Calculated properties

| crystal | space group | functional | result | lab value |
|---|---|---|---|---|
| Sr<sub>5</sub>Cr<sub>5</sub>O<sub>14</sub> | R-3m | r2SCAN+U | shear modulus G 68 GPa | - |
| CaLaZn<sub>4</sub> | Imm2 | r2SCAN meta-GGA | shear modulus G 21.1 GPa; elastic modulus (E) 55.6 GPa; Poisson coefficient 0.31; mass per unit volume 5.65 g cm⁻³; hydrostatic bulk modulus 49.2 GPa; universal anisotropy index A^U 0.90 | - |
| RbMg4P3 | P4/mmm | r2SCAN+rVV10 | shear modulus G 20 GPa; elastic modulus (E) 50 GPa | - |
| LaAsS | Pnma | r2SCAN meta-GGA | shear modulus G 47.7 GPa; elastic modulus (E) 118 GPa; Poisson coefficient 0.24; mass per unit volume 5.66 g cm⁻³; hydrostatic bulk modulus 75.8 GPa; universal anisotropy index A^U 0.25 | - |
| Nd<sub>3</sub>Cu<sub>3</sub>Sb<sub>4</sub> | I-43d | r2SCAN meta-GGA | shear modulus G 52.8 GPa; elastic modulus (E) 129 GPa; Poisson coefficient 0.23; mass per unit volume 7.96 g cm⁻³; hydrostatic bulk modulus 78.6 GPa; universal anisotropy index A^U 0.00 | - |
| AlCrAsO6 | P-31c | r2SCAN+U | shear modulus G 140 GPa; elastic modulus (E) 346 GPa; Poisson coefficient 0.24; mass per unit volume 5.06 g cm⁻³; hydrostatic bulk modulus 217 GPa; universal anisotropy index A^U 0.09 | - |
| Mn(AsF<sub>6</sub>)<sub>2</sub> | P-1 | r2SCAN+U+rVV10 | shear modulus G 14.9 GPa; elastic modulus (E) 37.3 GPa; Poisson coefficient 0.25; mass per unit volume 3.91 g cm⁻³; hydrostatic bulk modulus 24.4 GPa; universal anisotropy index A^U 0.80 | - |
| BaNi<sub>2</sub>S<sub>4</sub> | P2<sub>1</sub>/m | r2SCAN meta-GGA | shear modulus G 26.8 GPa; elastic modulus (E) 69.3 GPa; Poisson coefficient 0.29; mass per unit volume 4.46 g cm⁻³; hydrostatic bulk modulus 52.8 GPa; universal anisotropy index A^U 1.1 | - |
| Bi<sub>2</sub>Mo<sub>3</sub>O<sub>12</sub> | P2<sub>1</sub>/c | r2SCAN meta-GGA | shear modulus G 28.6 GPa; elastic modulus (E) 72.6 GPa; Poisson coefficient 0.27; mass per unit volume 6.21 g cm⁻³; hydrostatic bulk modulus 50.2 GPa; universal anisotropy index A^U 1.1 | density = 5.95 g/cm³ (monoclinic, 298 K) |
| Sc2HfNi3 | Cmmm | r2SCAN meta-GGA | shear modulus G 45.0 GPa; elastic modulus (E) 121 GPa; Poisson coefficient 0.34; mass per unit volume 7.80 g cm⁻³; hydrostatic bulk modulus 123 GPa; universal anisotropy index A^U 0.16 | - |
| Sc<sub>2</sub>Mn<sub>3</sub>Ni | C2/m | r2SCAN meta-GGA | shear modulus G 51.1 GPa; elastic modulus (E) 125 GPa; Poisson coefficient 0.22; mass per unit volume 5.43 g cm⁻³; hydrostatic bulk modulus 74.1 GPa; universal anisotropy index A^U 0.35 | - |
| LaBi<sub>3</sub>S<sub>6</sub> | P2<sub>1</sub>/m | r2SCAN+rVV10 | shear modulus G 20 GPa; elastic modulus (E) 53 GPa | - |